DFT results

CrRh4Ge2 [R-3m, rhombohedral] by r²SCAN -> absolute value of eQV_zz/h at the germanium nucleus 2.96 MHz, highest nuclear quadrupole resonance frequency of germanium 0.493 MHz
MgIn4Sn4 [I4/mmm, tetragonal] by r²SCAN -> absolute value of eQV_zz/h at the indium nucleus 46.1 MHz, highest nuclear quadrupole resonance frequency of indium 7.53 MHz, main component V_zz of the EFG tensor at Sn -4.66 ×10²¹ V/m², η_Q(Sn) 0.14